Simulation summary

r²SCAN+rVV10 predicts that monoclinic Na2 Pb3 Se6 U1 (space group C2/m) has a cohesive energy E_c of 3.90 eV atom⁻¹, a density of 6.94 g/cm3 and an energy of formation including the spin-orbit interaction of -1.031 eV atom⁻¹.
r²SCAN gives tetragonal Am1 Mo2 Na1 O8 (space group I-4) a cohesive energy E_c of 5.61 eV atom⁻¹, a density of 6.16 g/cm3 and an energy of formation including the spin-orbit interaction of -2.507 eV atom⁻¹.
r²SCAN+rVV10 predicts that rhombohedral I6 Na2 Np1 Rb1 (space group R3) has a cohesive energy E_c of 3.14 eV atom⁻¹, a density of 4.43 g/cm3 and an energy of formation including the spin-orbit interaction of -1.427 eV atom⁻¹.
r²SCAN gives tetragonal Sr1 Y1 (space group P4/nmm) a cohesive energy E_c of 2.83 eV atom⁻¹ and a density of 3.37 g/cm3.